Ti₄AlC₂S [P-6m2] by MACE-MPA-0 (machine-learned potential) => ΔE_f -1.0 eV/atom
Sr5Si4 [C2/m] by r²SCAN => ΔE_f -0.5 eV/atom
AsPO₅ [C2/c] by r²SCAN => ΔE_f -1.7 eV/atom
K₃Ba₂NpO₆ [C2/m] by r2SCAN+U => ΔE_f -2.6 eV/atom
Li₂Nb₂FeRuPb₂ [P-4m2], superlattice period 2 + 2 by r²SCAN => ΔE_f 0.0 eV/atom
copper(II) hexafluorozirconate [P2₁/c] by GGA-PBEsol => ΔE_f -2.7 eV/atom
ScHf₂N₃ [P-3m1] by r²SCAN => ΔE_f -2.0 eV/atom
HfNbMnFe [P4mm] by r²SCAN => ΔE_f 0.0 eV/atom
Ga₁₂TeS₁₁ [P1] by HSE06+D3 => ΔE_f -0.7 eV/atom
UCo₄Sn [F-43m] by r²SCAN (remark: doubtful: it includes the strain energy of another functional's geometry) => ΔE_f 0.1 eV/atom
Zr₃Fe₈Ga [P3m1] by r²SCAN => ΔE_f -0.2 eV/atom
Sn₂GeSi [P-4m2] by GGA-PBEsol => ΔE_f 0.1 eV/atom
CaZnF₄ [I4₁/a] by RPA@r2SCAN => ΔE_f -3.4 eV/atom
TaNb₂W₄Ru [R-3m] by r²SCAN => ΔE_f 0.0 eV/atom
Zn₃HgS₄ [Cmmm] by r²SCAN => ΔE_f -0.5 eV/atom
Ca₃Pd₄Zn₄ [Immm] by r²SCAN => ΔE_f -0.6 eV/atom
Hf₂NbMn₃ [Amm2] by r²SCAN => ΔE_f -0.1 eV/atom
IrPt₃ [Pm-3m] by r²SCAN => ΔE_f 0.1 eV/atom
ReGe₂ [C2/m] by r²SCAN => ΔE_f 0.0 eV/atom [observed: ReGe2 (phase not stated): formation enthalpy = -8.37 kJ/mol (vapor-tension measurements)]
YRuSb [Pnma] by r²SCAN => ΔE_f -0.8 eV/atom
TaNb₃RuN₅ [P3m1] by GGA-PBEsol => ΔE_f -0.9 eV/atom
BaCrOsO₆ [P312] by r²SCAN => ΔE_f -2.0 eV/atom
Al₅P₂AsSb₂ [Imm2] by r2SCAN+D3(BJ) => ΔE_f -0.4 eV/atom
AgHgCl₄ [P2₁/c] by r2SCAN+rVV10 => ΔE_f -0.7 eV/atom
Ti₂CuGe₄ [Cmcm] by r²SCAN => ΔE_f -0.4 eV/atom
Eu₄BiI₅ [C2/m] by r2SCAN+rVV10 => ΔE_f -1.7 eV/atom
NbCo2 [Immm] by vdW-DF-cx => ΔE_f 0.0 eV/atom [observed: NbCo2 (Fd-3m): formation enthalpy = -0.198 eV/atom (298 K)]
NaVSi₂O₆ pyroxene by PBE+U => ΔE_f -2.8 eV/atom
La₂NiSi₃ [P-62m] by GGA-PBEsol => ΔE_f -0.7 eV/atom
CdHg3ZnSe5 [Imm2] by DFT-LDA (remark: doubtful: it includes the strain energy of another functional's geometry) => ΔE_f -0.3 eV/atom
Mg₆Ag₅ [Immm] by r²SCAN => ΔE_f -0.2 eV/atom
Cd₂Mg₅Te₇ [R3m] by MACE-MPA-0 (machine-learned potential) => ΔE_f -0.8 eV/atom